First-principles data

formula & space group & case & theory & result \\
\hline
SrMgF4 & Cmcm & - & r2SCAN shifted to the HSE06 gap & refractive index at 589 nm (along a) 1.44; refractive index at 589 nm (along b) 1.43; refractive index at 589 nm (along c) 1.44 \\
Mo4WTa3 & P4/mmm, tetragonal & - & DFT-r2SCAN & resistivity times mean free path along worst axis 10.8 ×10⁻¹⁶ Ω m² \\
In3YCl6 & P2_1/c, monoclinic & - & r2SCAN+rVV10 & nearest neighbours (Y–Cl) 2.63 Å; nearest neighbours (In–Cl) 3.01 Å \\
Al5PdFe4 & P4/mmm, tetragonal & - & DFT-r2SCAN & bulk modulus 124 GPa \\
MnMo2V3 & Cmmm, orthorhombic & - & DFT-r2SCAN & largest spin moment within a sphere 2.63 μB \\
Ir2CrAl & I4/mmm & - & DFT-r2SCAN & field gradient Vzz (Cr) -0.91 ×10²¹ V/m²; field gradient's asymmetry (Cr) 0.68; quadrupole coupling size (Cr) 3.31 MHz; highest NQR line (Cr) 1.78 MHz; field gradient Vzz (Al) -0.14 ×10²¹ V/m²; field gradient's asymmetry (Al) 0.46 \\
InPO4 (011) (Cmcm)/RbI (100) (Fm-3m) interface & - & - & r2SCAN+rVV10 & shortest distance across 2.74 Å \\
IrCdKH6 & F-43m, cubic & - & DFT-HSE06 & volume 10.8 Å³/atom \\
SnCa2GeSe4 & P2/m, monoclinic & ε_biax = -2.25% in the (001) plane, all other strains zero & DFT-HSE06 & computed band gap 1.50 eV \\
HfNbGe & I4/mmm & - & DFT-r2SCAN & shear modulus 68.8 GPa; Young's modulus 180 GPa; Poisson ratio 0.31; density 10.4 g/cm³; hydrostatic bulk modulus 156 GPa; universal anisotropy index 3.4 \\
Ru2Ir2CuAl3 & R-3m & - & PBEsol+DMFT & computed band gap 0.00 eV \\
ScInB2O6 & R-3, rhombohedral & missing oxygen atom & r2SCAN with HSE06 band edges & unpaired electrons (charge +2) 0.00; unpaired electrons (charge 0) 0.00; unpaired electrons (charge -1) 1; unpaired electrons (charge -2) 0.00 \\